Calculated properties

LaAl2Si2 (Fmmm) by HSE12s+SOC → unit cell volume (20 atoms) 383.4 Å³, volume per atom 19.17 Å³
AuCuAl4 (I422) by MACE-MPA-0 (machine-learned potential) → cell volume V 196.3 Å³, number of atoms in the cell 12, volume per atom 16.35 Å³
UN (Fm-3m) by BLYP → unit cell volume (8 atoms) 121.8 Å³, volume per atom 15.23 Å³
A15 Nb3Ge by PBEsol → volume of the conventional unit cell (8 atoms) 133.0 Å³
orthorhombic Ta6Te3S (Amm2) by r2SCAN+D3(BJ) → cell volume V 428.7 Å³, number of formula units Z 2, volume per atom 21.44 Å³
triclinic SeS3 (P1) by r2SCAN+D3(BJ) → volume of the conventional unit cell 104.5 Å³, number of atoms in the cell 4
orthorhombic KGeON (Pca2_1) by r2SCAN → unit cell volume 243.0 Å³, number of atoms in the cell 16
Cd2HgS2Te (Imm2) by HSE06 → cell volume V (Z = 2) 342.6 Å³, volume per atom 28.55 Å³
monoclinic AgAu3S2 (C2/m) by PBE → cell volume V 557.2 Å³, number of formula units Z 4
USi3 (Pm-3m) by vdW-DF-cx → cell volume 64.24 Å³, number of formula units Z 1, volume per atom 16.06 Å³
trigonal InGaPAs (P3m1) by PBEsol+D3 → unit-cell volume 95.04 Å³, number of formula units Z 1
cubic Nb4Re2N (Fd-3m) by r2SCAN → conventional cell volume 1714 Å³, number of atoms in the cell 112
hexagonal Zr3CoNiCuAl3 (P-6) by r2SCAN → conventional cell volume 143.9 Å³, number of atoms in the cell 9
rhombohedral CdPbF6 (R-3) by HSE12s (remark: doubtful: it relaxed to a cell whose proportions differ from the given one's by over 8%) → unit cell volume (hexagonal axes) 441.8 Å³, number of atoms in the cell 24, volume per atom 18.41 Å³
La2Ce2O7 (Fd-3m) by r2SCAN+rVV10 → volume of the conventional unit cell 1388 Å³, number of formula units Z 8
hexagonal HfTe (P6_3/mmc) by PET-OMat-S (machine-learned potential) → unit cell volume 93.44 Å³, number of atoms in the cell 4